Computed values

According to PET-MAD-S 1.6 (machine-learned potential), GaAl₅P₄Sb₂ in #8 has a unit cell volume (Z = 2) of 558.1 Å³.
At the DFT-PBEsol level, CoPtNi₆Si₈ in #6 shows a cell volume V (Z = 1) of 194.5 Å³.
According to DFT-PBEsol, BeCd₆Te₇ in #146 has a conventional cell volume (hexagonal axes) of 1335 Å³ and a number of atoms in the cell of 42.
At the DFT-r2SCAN level, Ta₃MnNi₂Si₃ in #38 shows a volume of the conventional unit cell of 243.9 Å³ and a number of formula units Z of 2.
According to r2SCANh, Rh₃IrW₂O₁₂ in #35 has a cell volume (36 atoms) of 386.6 Å³.
At the DFT-r2SCAN level, Ga₄AsP₃ in #121 shows a volume of the conventional unit cell of 333.4 Å³, a number of atoms in the cell of 16 and a volume per atom of 20.84 Å³.
At the DFT-PBEsol level, TaNbN₂ in #174 shows a unit cell volume (12 atoms) of 135.0 Å³.
According to SevenNet-l3i5 (machine-learned potential), PdNi₃GeSi₃ in #6 has a unit-cell volume of 105.9 Å³, a number of formula units Z of 1 and a volume per atom of 13.24 Å³.
At the DFT-PBEsol level, Pd₃Si₂ in #164 shows a conventional cell volume (Z = 1) of 73.88 Å³ and a volume per atom of 14.78 Å³.
At the DFT-PBE level, PbSc₂B₂O₇ in #155 shows a unit cell volume (hexagonal axes, Z = 3) of 618.5 Å³.
At the MACE-MPA-0 (machine-learned potential) level, CaZn₄Al₂ in #139 shows a volume of the conventional unit cell (14 atoms) of 245.1 Å³.
At the DFT-r2SCAN level, K2MgSnO4 in I-4 shows a unit cell volume of 269.3 Å³, a number of formula units Z of 2 and a volume per atom of 16.83 Å³.
At the BEEF-vdW level, γ′-Ni3Al in Pm-3m shows a volume of the unit cell of 46.12 Å³ and a number of atoms in the cell of 4.
At the DFT-r2SCAN level, Ca₂Pt in #62 shows a cell volume V (Z = 4) of 311.8 Å³ and a volume per atom of 25.98 Å³.
At the DFT-r2SCAN level, CrThO₄(IO₃)₂ in #19 shows a unit cell volume of 840.6 Å³ and a number of atoms in the cell of 56.
At the DFT-r2SCAN level, ZrNbB2P in P3m1 shows a conventional cell volume of 62.65 Å³ and a number of formula units Z of 1.
At the DFT-PBEsol level, In₅GaAl₂N₄As₄ in #6 shows a unit cell volume of 310.0 Å³ and a number of formula units Z of 1.
According to DFT-PBEsol, CdHg3SeTe3 in R3m has a conventional cell volume (hexagonal axes) of 793.7 Å³, a number of formula units Z of 3 and a volume per atom of 33.07 Å³.
According to DFT-r2SCAN, NaWF₄ in #15 has a volume of the conventional unit cell (24 atoms) of 314.4 Å³.
At the DFT-r2SCAN level, RbZr₃Ir₃Pt₂AlAs₃ in #160 shows a unit-cell volume (hexagonal axes) of 785.1 Å³ and a number of formula units Z of 3.
At the DFT-r2SCAN level, Pt₁₃Ag₃ in #187 shows a unit cell volume of 249.3 Å³ and a number of atoms in the cell of 16.
According to r2SCAN+D3(BJ), 1T-niobium(IV) telluride has a cell volume V (Z = 1) of 80.71 Å³.
According to r2SCAN+rVV10, Li₂BaMg₂Ge₂ in #166 has a volume of the conventional unit cell (hexagonal axes) of 474.2 Å³ and a number of atoms in the cell of 21.
At the SevenNet-l3i5 (machine-learned potential) level, Co₂WMoO₈ in #3 shows a cell volume of 136.9 Å³, a number of formula units Z of 1 and a volume per atom of 11.41 Å³.
At the DFT-PBEsol level, Ba2GdTaO6 in Fm-3m shows a volume of the conventional unit cell (40 atoms) of 608.6 Å³.
At the DFT-r2SCAN level, K₂O₂ (dipotassium peroxide) in #189 shows a conventional cell volume (Z = 3) of 214.8 Å³.
At the PET-OMat-S (machine-learned potential) level, In₃Pt₂ in #12 shows a cell volume (10 atoms) of 208.4 Å³.
At the DFT-r2SCAN level, AgAlTe2 in I-42d shows a unit cell volume of 491.7 Å³, a number of atoms in the cell of 16 and a volume per atom of 30.73 Å³.
At the DFT-HSE06 level, Na₂CdZnP₂ in #187 shows a unit cell volume of 130.6 Å³ and a number of atoms in the cell of 6.
At the DFT-r2SCAN level, NiPtCu in #44 shows a volume of the conventional unit cell of 76.20 Å³ and a number of atoms in the cell of 6.
At the r2SCAN+rVV10 level, NbW₃Te₆Se₂ in #25 shows a cell volume V of 297.5 Å³ and a number of formula units Z of 1.
According to DFT-r2SCAN, Zr5Ir6Zn in Immm has a unit cell volume of 408.7 Å³ and a number of atoms in the cell of 24.